DFT results

## rock-salt potassium fluoride
PBE+D3 results
electronic permittivity: 1.99
observed: electronic permittivity 1.85 (square of refractive index)

## LaBiScO₂ [#63]
r2SCAN results
permittivity at 633 nm (ε1): 3.6
permittivity at 633 nm (ε2): 1.7

## WRuB₄ [#187]
r2SCAN results
remark: metallic, and in good metals electrons carry most of the heat
bulk over shear modulus: 1.41
longitudinal sound speed: 7.87 km/s
transverse sound speed: 4.75 km/s
mean sound speed: 5.25 km/s
Debye temperature: 747 K
minimum lattice thermal conductivity: 2.2 W/(m K)

## TmAuGe [P63mc]
r2SCAN results
field gradient Vzz (Ge): 4.64 ×10²¹ V/m²
field gradient's asymmetry (Ge): 0.00
quadrupole coupling size (Ge): 22.0 MHz
highest NQR line (Ge): 3.67 MHz

## MoRu₅Si₄ [#123]
HSE06 results
volume: 12.6 Å³ per atom

## Ag₂SbS₃ [#44], (100) surface plane, 9.2 Å film
MGGAC results
surface electron affinity: 4.44 eV

## ErZnTl [#194], (202̄3) surface plane, top layer half a layer of Er, then Zn
r2SCAN results
surface energy: 1.15 J/m²

## sodium peroxide [#189], at 300 K
r2SCAN results
lattice thermal conductivity (a): 4.8 W/(m K)
lattice thermal conductivity (b): 4.8 W/(m K)
lattice thermal conductivity (c): 4.7 W/(m K)